First-principles data

crystal; symmetry; system; functional; remark; directional harmonic mean hole mass ⟨1/m_h*⟩⁻¹ [m0]
MnCdSe₂; #8; -1.6% biaxial strain in the (001) plane; DFT-LDA; doubtful; 0.370